Simulation summary

Crystal; Symmetry; Case; Method; Remark; Result
rhombohedral ordered In0.75Al0.25P0.75As0.25; R3m, no. 160; -; PBEsol; doubtful; "one-third of the trace of the high-frequency dielectric tensor 10.97; orientation-averaged phonon thermal conductivity at 300 K 21.80 W/mK; lattice contribution to the thermal conductivity normal to the c axis at 300 K 20.49 W/mK; c-axis lattice thermal conductivity at 300 K 24.41 W/mK; isotropic average of the lattice thermal conductivity tensor at 300 K in the absence of isotopic disorder 21.87 W/mK; directionally averaged long-wavelength refractive index 3.313"
tetragonal CaCu2O4; I4_1/a, no. 88; H interstitial; r2SCAN with HSE06 band edges; -; "trap level E_t − E_v (+/0) 2.04 eV; trap depth E_c − E_t (+/0) 0.22 eV"